Calculated properties

compound  symmetry  method  mean atomic volume [Å3/atom]
Pt6YLaK  P-3m1  r²SCAN  19.5
Sn2AsP  Amm2  r²SCAN  23.7
KAuZrSe3  P21/m  r2SCAN+rVV10  25.1
Ba4As2Br  R-3m  r2SCAN+rVV10  44.5